Sc₄SiGe₃ [Cm] / r²SCAN / unit cell volume 300.9 Å³ / number of formula units Z 2
ScInN₂ [R3m] / LDA / volume of the conventional unit cell (hexagonal axes) 174.1 Å³ / number of formula units Z 3 / volume per atom 14.51 Å³
ScBP₂ [P3̄m1] / PET-OMat-S (machine-learned potential) / unit-cell volume (8 atoms) 120.5 Å³
VMg₂B₄ [R3̄m] / r²SCAN / volume of the unit cell (hexagonal axes, Z = 3) 218.8 Å³
WTiO₅ [I4mm] / PBEsol / cell volume (14 atoms) 243.4 Å³
ordered Ga₀.₇₅Al₀.₂₅P₀.₂₅As₀.₇₅ [P3m1] / BEEF-vdW / unit cell volume (8 atoms) 185.8 Å³ / volume per atom 23.22 Å³
C8H16CuN2O5 [Pmmn] / r2SCAN+rVV10 / unit cell volume (Z = 2) 495.4 Å³
Mg2TiAl [F222] / MACE-MPA-0 (machine-learned potential) / volume of the conventional unit cell 304.5 Å³ / number of atoms in the cell 16 / volume per atom 19.03 Å³
GaRu₃ [P6₃/mmc] / PBE / unit cell volume 112.2 Å³ / number of atoms in the cell 8
GaCo₂Fe [Fm3̄m] / HSE06 / volume of the unit cell 195.6 Å³ / number of atoms in the cell 16
FeCo [Cmme] / PBE / volume of the unit cell 91.06 Å³ / number of atoms in the cell 8
Al₄Ga₂PdLa [P4/mmm] / HSE06 / unit cell volume 151.1 Å³ / number of atoms in the cell 8
SrAl2ZrO6 [R32] / r²SCAN / unit-cell volume (hexagonal axes) 306.6 Å³ / number of atoms in the cell 30 / volume per atom 10.22 Å³
B₂Al₅P₇ [R3m] / r²SCAN / unit cell volume (hexagonal axes, Z = 3) 756.7 Å³
CoNi₆Ru₅ [Immm] / PET-OMat-S (machine-learned potential) / unit cell volume (24 atoms) 290.6 Å³
Sn₂Ag [Fm3̄m] / MS-B86bl / unit cell volume 303.1 Å³ / number of formula units Z 4 / volume per atom 25.26 Å³
TiO2 [P6222] / GFN1-xTB (tight binding) / volume of the conventional unit cell 153.2 Å³ / number of atoms in the cell 9 / volume per atom 17.02 Å³
ordered PtGe₀.₅Si₀.₅ [P2₁] / PBEsol / volume of the unit cell (8 atoms) 123.7 Å³
NiMnS₂ [R3̄m] / LDA / unit-cell volume (hexagonal axes, Z = 3) 157.5 Å³
AuCoBa₂N [P4/mmm] / optB88-vdW / volume of the conventional unit cell (5 atoms) 117.0 Å³
K2ThAs2O6 [R-3m] / r2SCANh / unit cell volume (hexagonal axes) 569.2 Å³ / number of formula units Z 3
NiIrSi₂ [Pmn2₁] / MACE-MPA-0 (machine-learned potential) / unit cell volume 107.6 Å³ / number of formula units Z 2
Cd2SSe [P4/nmm] / rev-vdW-DF2 / cell volume 174.5 Å³ / number of formula units Z 2
ZnGeN2 [Pmc21] / r²SCAN / cell volume V 90.96 Å³ / number of atoms in the cell 8
Nb4Al3Mo2 [P-3m1] / MACE-MPA-0 (machine-learned potential) / unit-cell volume 147.2 Å³ / number of atoms in the cell 9 / volume per atom 16.36 Å³
MoTiN₂ [P6̄m2] / PBE / conventional cell volume 39.69 Å³ / number of formula units Z 1
Ca2Ir4GeAs3 [P-4m2] / r²SCAN / volume of the unit cell 178.8 Å³ / number of formula units Z 1
CuCs₃S [P6₃/mmc] / SevenNet-l3i5 (machine-learned potential) (remark: doubtful: it relaxed to a cell whose proportions differ from the given one's by over 8%) / cell volume V (10 atoms) 544.7 Å³ / volume per atom 54.47 Å³
YNaKCl₅ [C2/c] / r2SCAN+rVV10 / volume of the unit cell (32 atoms) 950.1 Å³ / volume per atom 29.69 Å³
CuNiRuTa [I4̄m2] / r2SCAN+rVV10 / unit cell volume 105.8 Å³ / number of atoms in the cell 8 / volume per atom 13.22 Å³
ordered AlP₀.₂₅As₀.₂₅Sb₀.₅ [P4̄m2] / SCAN+rVV10 / unit cell volume 201.2 Å³ / number of atoms in the cell 8 / volume per atom 25.14 Å³
VTlCGe [R3m] / PET-OMat-S (machine-learned potential) / volume of the conventional unit cell (hexagonal axes) 253.7 Å³ / number of formula units Z 3